First-principles data

- NiTa8C4S8 [R-3m, #166]: r²SCAN zz component of the Ni electric-field-gradient tensor in its principal axis system 0.51 ×10²¹ V/m², (V_xx − V_yy)/V_zz at the Ni site 0.00, magnitude of e²qQ/h at the Ni site 1.99 MHz, max. NQR freq. (Ni) 0.997 MHz
- Na4Ba2SrAs4 (sodium barium strontium arsenide) [Immm, #71]: r2SCAN+rVV10 zz component of the Na electric-field-gradient tensor in its principal axis system 0.46 ×10²¹ V/m², (V_xx − V_yy)/V_zz at the Na site 0.88, magnitude of e²qQ/h at the Na site 1.16 MHz, max. NQR freq. (Na) 0.650 MHz, zz component of the Ba electric-field-gradient tensor in its principal axis system -3.30 ×10²¹ V/m², (V_xx − V_yy)/V_zz at the Ba site 0.94
- LiBeF3 (lithium trifluoroberyllate) [C2/c, #15]: r²SCAN zz component of the Be electric-field-gradient tensor in its principal axis system -0.29 ×10²¹ V/m², (V_xx − V_yy)/V_zz at the Be site 0.38, magnitude of e²qQ/h at the Be site 0.371 MHz, max. NQR freq. (Be) 0.190 MHz
- intermetallic BaCaMg [P4/nmm, #129]: r²SCAN zz component of the Ba electric-field-gradient tensor in its principal axis system 2.44 ×10²¹ V/m², (V_xx − V_yy)/V_zz at the Ba site 0.00, magnitude of e²qQ/h at the Ba site 13.9 MHz, max. NQR freq. (Ba) 6.95 MHz, zz component of the Ca electric-field-gradient tensor in its principal axis system 0.27 ×10²¹ V/m², (V_xx − V_yy)/V_zz at the Ca site 0.00
- Ni2IrPd [P4/mmm]: r²SCAN zz component of the Ni electric-field-gradient tensor in its principal axis system 1.76 ×10²¹ V/m², (V_xx − V_yy)/V_zz at the Ni site 0.00, magnitude of e²qQ/h at the Ni site 6.90 MHz, max. NQR freq. (Ni) 3.45 MHz, zz component of the Pd electric-field-gradient tensor in its principal axis system 1.46 ×10²¹ V/m², (V_xx − V_yy)/V_zz at the Pd site 0.00
- Cs2AgErCl6 (cesium silver erbium chloride) [Fm-3m, #225]: r2SCAN+rVV10 zz component of the Cs electric-field-gradient tensor in its principal axis system 0.00 ×10²¹ V/m², zz component of the Ag electric-field-gradient tensor in its principal axis system 0.00 ×10²¹ V/m², zz component of the Er electric-field-gradient tensor in its principal axis system 0.00 ×10²¹ V/m², zz component of the Cl electric-field-gradient tensor in its principal axis system 5.77 ×10²¹ V/m², (V_xx − V_yy)/V_zz at the Cl site 0.00, magnitude of e²qQ/h at the Cl site 11.4 MHz
- Sc2TiGaN (scandium titanium gallium nitride) [P4/mmm, #123]: r²SCAN zz component of the Sc electric-field-gradient tensor in its principal axis system -6.92 ×10²¹ V/m², (V_xx − V_yy)/V_zz at the Sc site 0.21, magnitude of e²qQ/h at the Sc site 36.8 MHz, max. NQR freq. (Sc) 7.85 MHz, zz component of the Ti electric-field-gradient tensor in its principal axis system -10.8 ×10²¹ V/m², (V_xx − V_yy)/V_zz at the Ti site 0.00
- intermetallic CoPt2 [I4/mmm, #139]: r²SCAN zz component of the Co electric-field-gradient tensor in its principal axis system -6.32 ×10²¹ V/m², (V_xx − V_yy)/V_zz at the Co site 0.00, magnitude of e²qQ/h at the Co site 64.2 MHz, max. NQR freq. (Co) 13.8 MHz
- BaY2Mg9 [R-3m]: r²SCAN zz component of the Ba electric-field-gradient tensor in its principal axis system -1.14 ×10²¹ V/m², (V_xx − V_yy)/V_zz at the Ba site 0.00, magnitude of e²qQ/h at the Ba site 6.52 MHz, max. NQR freq. (Ba) 3.26 MHz
- La5Pd2Ge2 (lanthanum palladium germanide) [Cmce, #64]: r²SCAN zz component of the Pd electric-field-gradient tensor in its principal axis system -6.77 ×10²¹ V/m², (V_xx − V_yy)/V_zz at the Pd site 0.02, magnitude of e²qQ/h at the Pd site 108 MHz, max. NQR freq. (Pd) 32.4 MHz, zz component of the Ge electric-field-gradient tensor in its principal axis system 9.80 ×10²¹ V/m², (V_xx − V_yy)/V_zz at the Ge site 0.38
- AgScHfS4 [Imma]: r²SCAN zz component of the Hf electric-field-gradient tensor in its principal axis system -7.24 ×10²¹ V/m², (V_xx − V_yy)/V_zz at the Hf site 0.32, magnitude of e²qQ/h at the Hf site 590 MHz, max. NQR freq. (Hf) 125 MHz
- intermetallic LaMgPdAg [R3m, #160]: r²SCAN zz component of the La electric-field-gradient tensor in its principal axis system -6.13 ×10²¹ V/m², (V_xx − V_yy)/V_zz at the La site 0.00, magnitude of e²qQ/h at the La site 30.5 MHz, max. NQR freq. (La) 6.54 MHz, zz component of the Mg electric-field-gradient tensor in its principal axis system 2.41 ×10²¹ V/m², (V_xx − V_yy)/V_zz at the Mg site 0.00
- La4InGa [C2/m]: r²SCAN zz component of the In electric-field-gradient tensor in its principal axis system 13.1 ×10²¹ V/m², (V_xx − V_yy)/V_zz at the In site 0.21, magnitude of e²qQ/h at the In site 244 MHz, max. NQR freq. (In) 40.5 MHz
- Ba4PdAu [P4/mmm]: r²SCAN zz component of the Ba electric-field-gradient tensor in its principal axis system -0.11 ×10²¹ V/m², zz component of the Pd electric-field-gradient tensor in its principal axis system -0.86 ×10²¹ V/m², (V_xx − V_yy)/V_zz at the Pd site 0.00
- La4NiB14 (lanthanum nickel boride) [P4/mnc, #128]: r²SCAN zz component of the La electric-field-gradient tensor in its principal axis system -7.12 ×10²¹ V/m², (V_xx − V_yy)/V_zz at the La site 0.68, magnitude of e²qQ/h at the La site 35.5 MHz, max. NQR freq. (La) 7.23 MHz, zz component of the Ni electric-field-gradient tensor in its principal axis system 3.58 ×10²¹ V/m², (V_xx − V_yy)/V_zz at the Ni site 0.00
- intermetallic Ag2Au7Ga2 [Immm, #71]: r²SCAN zz component of the Ag electric-field-gradient tensor in its principal axis system -2.40 ×10²¹ V/m², (V_xx − V_yy)/V_zz at the Ag site 0.11, zz component of the Ga electric-field-gradient tensor in its principal axis system -1.89 ×10²¹ V/m², (V_xx − V_yy)/V_zz at the Ga site 0.68, magnitude of e²qQ/h at the Ga site 7.81 MHz, max. NQR freq. (Ga) 4.19 MHz
- Ba2InTeO6 [Fm-3m, #225]: r²SCAN zz component of the Ba electric-field-gradient tensor in its principal axis system 0.00 ×10²¹ V/m², zz component of the In electric-field-gradient tensor in its principal axis system 0.00 ×10²¹ V/m², zz component of the Te electric-field-gradient tensor in its principal axis system 0.00 ×10²¹ V/m², zz component of the O electric-field-gradient tensor in its principal axis system 11.9 ×10²¹ V/m², (V_xx − V_yy)/V_zz at the O site 0.00, magnitude of e²qQ/h at the O site 7.37 MHz
- norsethite barium magnesium carbonate [R-3m, #166]: r²SCAN zz component of the Ba electric-field-gradient tensor in its principal axis system 7.33 ×10²¹ V/m², (V_xx − V_yy)/V_zz at the Ba site 0.00, magnitude of e²qQ/h at the Ba site 41.8 MHz, max. NQR freq. (Ba) 20.9 MHz, zz component of the Mg electric-field-gradient tensor in its principal axis system 0.147 ×10²¹ V/m², (V_xx − V_yy)/V_zz at the Mg site 0.00
- ErMoO4Cl [C2/m, #12]: r²SCAN zz component of the Mo electric-field-gradient tensor in its principal axis system 7.78 ×10²¹ V/m², (V_xx − V_yy)/V_zz at the Mo site 0.10, magnitude of e²qQ/h at the Mo site 4.14 MHz, max. NQR freq. (Mo) 1.24 MHz, zz component of the Cl electric-field-gradient tensor in its principal axis system 4.15 ×10²¹ V/m², (V_xx − V_yy)/V_zz at the Cl site 0.46
- intermetallic Sr2PdAuAl4 [Amm2, #38]: r²SCAN zz component of the Pd electric-field-gradient tensor in its principal axis system 5.47 ×10²¹ V/m², (V_xx − V_yy)/V_zz at the Pd site 0.27, magnitude of e²qQ/h at the Pd site 87.3 MHz, max. NQR freq. (Pd) 25.8 MHz
- Y5Sc3S8 (yttrium scandium sulfide) [R-3m, #166]: r²SCAN zz component of the Sc electric-field-gradient tensor in its principal axis system 0.10 ×10²¹ V/m², (V_xx − V_yy)/V_zz at the Sc site 0.99, magnitude of e²qQ/h at the Sc site 0.513 MHz, max. NQR freq. (Sc) 0.098 MHz
- MnCo3H4 (manganese cobalt hydride) [Pm-3m, #221]: r²SCAN zz component of the Mn electric-field-gradient tensor in its principal axis system 0.00 ×10²¹ V/m², zz component of the Co electric-field-gradient tensor in its principal axis system -2.05 ×10²¹ V/m², (V_xx − V_yy)/V_zz at the Co site 0.00, magnitude of e²qQ/h at the Co site 20.9 MHz, max. NQR freq. (Co) 4.47 MHz
- ThH2I2 [R-3m, #166]: r2SCAN+rVV10 zz component of the Th electric-field-gradient tensor in its principal axis system 30.0 ×10²¹ V/m², (V_xx − V_yy)/V_zz at the Th site 0.00, magnitude of e²qQ/h at the Th site 2258 MHz, max. NQR freq. (Th) 677 MHz, zz component of the H electric-field-gradient tensor in its principal axis system -0.48 ×10²¹ V/m², (V_xx − V_yy)/V_zz at the H site 0.00
- CsPb2MnCl8 (cesium lead manganese chloride) [P-1, #2]: r2SCAN+U+rVV10 zz component of the Mn electric-field-gradient tensor in its principal axis system -2.63 ×10²¹ V/m², (V_xx − V_yy)/V_zz at the Mn site 0.17, magnitude of e²qQ/h at the Mn site 21.0 MHz, max. NQR freq. (Mn) 6.26 MHz